We ran r²SCAN on Ta$_2$MnIn [P4/mmm, no. 123] and found that its unit cell volume is 67.84 Å³, its number of formula units Z is 1 and its volume per atom is 16.96 Å³.

When SnSi$_5$C$_6$ [P3m1, no. 156] is calculated with PET-MAD-S 1.6 (machine-learned potential), the unit cell volume is 135.5 Å³ and the number of atoms in the cell is 12.

We ran SevenNet-l3i5 (machine-learned potential) on Zr3N [R-3c] and found that its unit cell volume (hexagonal axes, 24 atoms) is 443.3 Å³.

When ordered PdSe$_{1.5}$S$_{0.5}$ [P2$_1$, no. 4] is calculated with rev-vdW-DF2, the unit cell volume is 247.4 Å³ and the number of atoms in the cell is 12.

When Lu$_2$NAs [P3m1, no. 156] is calculated with PBEsol, the unit cell volume is 89.05 Å³ and the number of atoms in the cell is 4.

When Al$_6$AsSb$_5$ [Cm, no. 8] is calculated with PBEsol, the unit cell volume (Z = 2) is 676.6 Å³.

When NaBeSb [P4/nmm, no. 129] is calculated with PET-OMAD-S (machine-learned potential), the unit cell volume is 125.5 Å³ and the number of atoms in the cell is 6.

We ran r²SCAN on HfOsB [Pmma, no. 51] and found that its unit cell volume is 235.3 Å³ and its number of formula units Z is 6.

When beta-Sn3N4 [P63/m] is calculated with PBE, the unit cell volume is 240.2 Å³ and the number of atoms in the cell is 14.

We ran LDA+U on ZnIn$_2$Te$_4$ [R3m, no. 160] and found that its unit cell volume (hexagonal axes, Z = 3) is 652.9 Å³.

When InSbSi2Te6 [P312] is calculated with r²SCAN+rVV10, the unit cell volume is 318.5 Å³ and the number of formula units Z is 1.

We ran r²SCAN+rVV10 on CoNi$_3$Si$_8$ [R$\bar{3}$m, no. 166] and found that its unit cell volume (hexagonal axes) is 457.4 Å³ and its number of atoms in the cell is 36.